## CuMgMn3O8 (Cm)
r²SCAN+U results
stiffness coefficient c$_{46}$: 28.5 GPa